DFT results

Compound & Symmetry & Method & Result \\
\hline
La2PtCu & P21/m & r²SCAN & nearest-neighbour Pt–Cu distance 2.87 Å; nearest-neighbour La–Pt distance 3.06 Å \\
scheelite LuNbO4 & - & r²SCAN & nearest-neighbour Nb–O distance 1.88 Å; nearest-neighbour Lu–O distance 2.29 Å \\
GdRu2SiP & I4mm & r²SCAN & nearest-neighbour Ru–P distance 2.34 Å; nearest-neighbour Ru–Si distance 2.37 Å; nearest-neighbour Gd–Ru distance 3.13 Å \\
Sb3SeBr4Cl3 & P3m1 & r²SCAN+rVV10 & nearest-neighbour Sb–Cl distance 2.68 Å; nearest-neighbour Sb–Se distance 2.75 Å; nearest-neighbour Sb–Br distance 2.83 Å \\
VSb2Se4 & C2/m & r²SCAN+rVV10 & nearest-neighbour V–Se distance 2.61 Å; nearest-neighbour Sb–Se distance 2.63 Å \\
Sc3Cu3GeSi2 & P-62m & r²SCAN & nearest-neighbour Cu–Si distance 2.45 Å; nearest-neighbour Cu–Ge distance 2.55 Å; nearest-neighbour Sc–Si distance 2.75 Å \\
Co5FeO12 & C2/m & r²SCAN+U+rVV10 & nearest-neighbour Co–O distance 1.87 Å; nearest-neighbour Fe–O distance 1.87 Å \\
CuCr3O8 & C2/m & r²SCAN+U & nearest-neighbour Cr–O distance 1.61 Å; nearest-neighbour Cu–O distance 1.95 Å \\